r2SCAN and r2SCAN+rVV10 gives HfMo2O8 (space group No. 164) a total (electronic + ionic) dielectric constant of 10.7.

r²SCAN gives O4ScTa (space group No. 113) a total (electronic + ionic) dielectric constant of 35.4.

r2SCAN and r2SCAN+rVV10 predicts that AgIn5Se8 (space group No. 111) has a total (electronic + ionic) dielectric constant of 11.2.

r²SCAN predicts that zircon-type LuO4P has a total (electronic + ionic) dielectric constant of 8.7.

r2SCAN and r2SCAN+rVV10 predicts that BiRbS4Si (space group No. 14) has a total (electronic + ionic) dielectric constant of 22.4.

HSEsol gives AuIn3Li2Pd2Ti3 (space group No. 44) a total (electronic + ionic) dielectric constant of 29.5.

r2SCAN+D3(BJ)-ATM predicts that wurtzite CdS (space group No. 186) (+2% [0001] uniaxial strain) has a total (electronic + ionic) dielectric constant of 8.8. When unstrained CdS (P63mc) is measured, the static permittivity is 9.02 (single crystal, 300 K, component for shear acoustic mode).